{"compound": "Ti6C3N", "space_group": "C2", "method": "DFT-PBEsol", "cell volume (20 atoms) [Å³]": 233.6}